Compound; Symmetry; Case; Theory; Remark; Result
CoPt3; Pm-3m; -; DFT (PBEsol); -; enthalpy of formation -0.1 eV/atom
Ag₄K₂S₃; #12; mobile electrons; r2SCAN + SOC; The undoped crystal's own electrons and holes change the coefficient by 10 μV/K or more up to 10¹⁸ per cm³ at 600 K and up to 10¹⁹ at 900 K, and the second set's often at heavier doping and lower temperature too. Those values hang on the gap, and on giving electrons and holes the same relaxation time. r2SCAN usually makes a gap too narrow. HSE06 gives these bands a gap of 0.88 eV; "maximum power factor per unit relaxation time (PF/τ) at 300 K 2.1 ×10¹⁰ W/(m K² s); maximum power factor per unit relaxation time (PF/τ) at 600 K 5.4 ×10¹⁰ W/(m K² s); maximum power factor per unit relaxation time (PF/τ) at 900 K 8.3 ×10¹⁰ W/(m K² s)"
La6RhTe2; P31m; Y substituting for La (14-fold site), 1 in 18; BEEF-vdW; -; density of states N(E) averaged over approximately EF ± 0.4 eV 1.182 states/eV per atom
Au₅Sr; #216; -; r2SCAN meta-GGA; -; enthalpy of formation -0.5 eV/atom
Bi₂S₂Se; #62; -; HSE06 hybrid DFT; -; calculated minimum direct band gap 1.63 eV
Ba3SbAs; P21/c; -; r2SCAN + SOC; -; "spin-orbit-induced spin splitting in the valence band 0.00 meV; α (VB spin splitting) 0.00 eV Å; conduction-band spin splitting Δc 0.00 meV; spin-splitting coefficient α for conduction electrons 0.00 eV Å"
Co₅Pt₆Rh; #71; -; r2SCAN meta-GGA; -; "shortest Co–Pt distance 2.63 Å; shortest Co–Rh distance 2.67 Å"
CaF₈Li₂Nb; #82; -; HSE06 hybrid DFT; -; maximum absolute local magnetic moment on Nb (atomic-sphere integration) 0.56 Bohr magnetons
CrO₆PbTe; #5; -; r2SCAN meta-GGA; -; θCW -8.9 K
corundum (alumina); -; complex of Ga incorporated on the Al sublattice and Zr incorporated on the Al sublattice; HSE06 hybrid DFT; some electrons of Ga_Al–Zr_Al(-2) may be the host's own; total magnetisation (charge state -2) 1 Bohr magnetons
Ir₅Ni; #187; on the lattice of NiCu5; DFT (PBEsol); -; ρ(300 K) 6 μΩ-cm
Li2SrSiO4; P3121; -; an estimate of Ce³⁺'s light (r2SCAN+U ΔSCF and a learned potential's force constants, scaled to measurement); -; predicted energy of the 5d–4f luminescence of Ce³⁺ 3.09 eV
L10 iron platinum; #123; -; r2SCAN meta-GGA; -; "principal EFG component Vzz at the Fe site 2.41 ×10²¹ V/m²; electric field gradient asymmetry η at the iron nucleus 0.00"
Sc2Ni3IrGe4; P-4m2; -; r2SCAN meta-GGA; -; enthalpy of formation -0.6 eV/atom
NbCuSn; Pnma; -; BLYP; -; density of states N(E) averaged over approximately EF ± 0.4 eV 0.343 states/eV per atom
BSe (boron monoselenide); #164; -; r2SCAN+rVV10; -; me* 0.37 mₑ